{"compound": "In0.5625Al0.4375P/InP on InP(001)", "method": "HSE06 + SOC", "hole barrier from the first layer into the second [eV]": -0.065, "calculated first layer's gap [eV]": 1.839, "calculated second layer's gap [eV]": 1.384}
{"compound": "SrZrO3–SrSnO3 heterointerface on a (001) SrSnO3 substrate", "method": "a dielectric-dependent hybrid + SOC", "hole barrier from the first layer into the second [eV]": 0.113, "calculated first layer's gap [eV]": 5.894, "calculated second layer's gap [eV]": 4.281}